DFT results

formula & space group & case & method & remark & ΔH$_f$ (E$_F$ = E$_{VBM}$ + E$_g$/2) [eV] \\
\hline
Ca2TiSnSi2O10 & P-1 & O vacancy, site 2i at 0.27 0.39 0.6, in the growth that favours it most & r2SCAN with HSE06 band edges & further charges may be stable & 0.36 \\
CaAlSiO$_4$F & C2/c & point defect S$_{F}$, in the growth that favours it most & r2SCAN with HSE06 band edges & further charges may be stable & 4.19 \\